{"formula": "KAu3S2", "sg": "P-3m1", "xc": "r2SCAN+rVV10", "main component V_zz of the EFG tensor at K [×10²¹ V/m²]": 0.71, "asymmetry parameter η of the K EFG tensor": 0.00, "magnitude of the K quadrupole coupling constant [MHz]": 1.03, "highest pure quadrupole resonance frequency of potassium [MHz]": 0.515, "main component V_zz of the EFG tensor at S [×10²¹ V/m²]": 2.06, "asymmetry parameter η of the S EFG tensor": 0.00}
{"formula": "SiAsTe3", "sg": "R-3, #148", "case": "holes", "xc": "HSE06+SOC", "300 K Seebeck coefficient when doped to 1e+18 carriers per cubic centimeter [uV/K]": 552, "300 K Seebeck coefficient when doped to 1e+19 carriers per cubic centimeter [uV/K]": 354, "300 K Seebeck coefficient when doped to 1e+20 carriers per cubic centimeter [uV/K]": 158, "300 K Seebeck coefficient when doped to 1e+21 carriers per cubic centimeter [uV/K]": 32}